## AlSb2Se2Cl4 in P-1
r2SCAN+rVV10 results
mean atoms-in-molecules (AIM) charge on Al: 2.46 e
mean atoms-in-molecules (AIM) charge on Sb: 0.95 e
mean atoms-in-molecules (AIM) charge on Se: -0.57 e
mean atoms-in-molecules (AIM) charge on Cl: -0.81 e

## CaCeReH6 in F-43m
r²SCAN results
shear modulus: 42.5 GPa
Young's modulus (Y): 107 GPa
Poisson's ratio σ: 0.26
volumetric mass density: 6.22 g/cm3
modulus of hydrostatic compression: 73.4 GPa
universal anisotropy index A^U: 0.41